Simulation summary

Crystal & Symmetry & Theory & Result \\
\hline
C3H9Br2IS & C2/c & DFT (PBEsol) & volume of the conventional unit cell 1964 Å³; number of formula units Z 8 \\
BiAuCa$_2$ & Fm$\bar{3}$m, #225 & r2SCAN meta-GGA & unit cell volume (16 atoms) 435.0 Å³; volume per atom 27.19 Å³ \\
Cs$_5$C$_{16}$ & R$\bar{3}$m, #166 & r2SCAN+rVV10 & cell volume (hexagonal axes) 1672 Å³; number of formula units Z 3; volume per atom 26.54 Å³ \\
SnHgMgS$_4$ & Imma, #74 & r2SCAN meta-GGA & unit-cell volume (Z = 4) 627.8 Å³ \\